crystal, space group, system, measured, functional, result
CdI2-type silicon disulfide, -, -, -, PET-OMat-S+D3(BJ) (machine-learned potential), lowest optical phonon frequency at Γ (imaginary shown as negative) 229.4 cm⁻¹
RbBaP, F-43m, -, -, PET-OMAD-S (machine-learned potential), lowest optical phonon frequency at Γ (imaginary shown as negative) 92.10 cm⁻¹
In3 Pd2, P-3m1, +1.2% uniaxial strain along [0001], -, r²SCAN, lowest optical phonon frequency at Γ (imaginary shown as negative) 90.47 cm⁻¹
L12 Pt3Al, -, -3.6% biaxial strain in the (001) plane, -, PET-OMAD-S (machine-learned potential), lowest optical phonon frequency at Γ (imaginary shown as negative) 101.0 cm⁻¹
Sr2SnI6, C2/m, +3% biaxial strain in the (001) plane, -, LDA, lowest optical phonon frequency at Γ (imaginary shown as negative) 11.01 cm⁻¹
Be2 Cd1 Hg1 S4, I-4, -, -, GGA-PBEsol, "lowest optical phonon frequency at Γ (imaginary shown as negative) 57.58 cm⁻¹; relative permittivity εr (electronic contribution, averaged over directions) 6.717; direction-averaged n(0) 2.592"
spinel germanium nitride, -, -2% uniaxial strain along [001], -, Hartree-Fock, lowest optical phonon frequency at Γ (imaginary shown as negative) 157.7 cm⁻¹
ZrPt6Ag, P4/mmm, -, -, EAM (force field), lowest optical phonon frequency at Γ (imaginary shown as negative) 57.08 cm⁻¹
B19 VPt, Pmma, +3% uniaxial strain along [001], -, r²SCAN, lowest optical phonon frequency at Γ (imaginary shown as negative) 87.13 cm⁻¹
As3 Cs2 K2 Mg4 Sb1, I4mm, -1.5% biaxial strain in the (001) plane, -, r²SCAN, lowest optical phonon frequency at Γ (imaginary shown as negative) 50.08 cm⁻¹
Au3VTe4, P-43m, -, -, PET-MAD-S 1.6 (machine-learned potential), lowest optical phonon frequency at Γ (imaginary shown as negative) 25.74 cm⁻¹
ruthenium tetroxide (RuO4), C2/c, at 1.5 GPa, -, MACE-MPA-0+D3(BJ) (machine-learned potential), lowest optical phonon frequency at Γ (imaginary shown as negative) 42.83 cm⁻¹
Al1 Ga1 N3 Y1, Imm2, -, -, PET-OMat-S (machine-learned potential), lowest optical phonon frequency at Γ (imaginary shown as negative) -227.9 cm⁻¹
In4 S2 Se1 Te3, P1, "+2% biaxial strain in the (010) plane, other dimensions held", -, r²SCAN, lowest optical phonon frequency at Γ (imaginary shown as negative) 34.79 cm⁻¹
I1 Na1 O6 Sr2, R-3, -, -, SevenNet-l3i5+D3(BJ) (machine-learned potential), lowest optical phonon frequency at Γ (imaginary shown as negative) 48.77 cm⁻¹
Hf1 S6 Ti1 Zr1, Cm, -1.2% uniaxial strain along [010], -, rVV10, lowest optical phonon frequency at Γ (imaginary shown as negative) -80.63 cm⁻¹
Bi3 Eu2, Immm, -, -, PET-OMat-S (machine-learned potential), lowest optical phonon frequency at Γ (imaginary shown as negative) 37.49 cm⁻¹
Ag2 P4 Sn2 Sr3, P-3m1, -, -, HSE, lowest optical phonon frequency at Γ (imaginary shown as negative) -80.38 cm⁻¹
Cu3SbS2Te2, Cmm2, on the lattice of Cu3VS2Te2, -, PET-OMat-S (machine-learned potential), lowest optical phonon frequency at Γ (imaginary shown as negative) -25.47 cm⁻¹
Pt1 Ru1 Y2 Zn1, Imm2, -, -, HSE, lowest optical phonon frequency at Γ (imaginary shown as negative) 108.5 cm⁻¹
α′-gallium(III) sulfide, Cc, -1.2% biaxial strain in the (001) plane, "unstrained Ga2S3 (γ, F-43m): electronic permittivity 5.8 (298 K, infrared reflectivity)", GGA-PBEsol, "lowest optical phonon frequency at Γ (imaginary shown as negative) 67.60 cm⁻¹; relative permittivity εr (electronic contribution, averaged over directions) 6.422; direction-averaged n(0) 2.534"
orthorhombic beryllium silicon nitride, -, +1.6% biaxial strain in the (001) plane, -, r²SCAN, "lowest optical phonon frequency at Γ (imaginary shown as negative) 304.4 cm⁻¹; relative permittivity εr (electronic contribution, averaged over directions) 4.287; direction-averaged n(0) 2.071"
Sn1 Ta3, Cmcm, -, -, HSE, lowest optical phonon frequency at Γ (imaginary shown as negative) -120.1 cm⁻¹
Au2 Mg1 S1 Se3 Sn1, Cm, -, -, r²SCAN, lowest optical phonon frequency at Γ (imaginary shown as negative) -43.92 cm⁻¹